With DFT-r2SCAN, we obtain for Ti2Ni3CuAl2 in P3m1 an absorption of a small sphere in water (400 to 700 nm) of 11 μm²/μm³ and an absorption of a small sphere in water (700 to 1350 nm) of 4.6 μm²/μm³.
Calculations on Sr3Ni6As4P2 in Immm with DFT-r2SCAN yield an absorption of a small sphere in water (400 to 700 nm) of 27 μm²/μm³ and an absorption of a small sphere in water (700 to 1350 nm) of 8.1 μm²/μm³.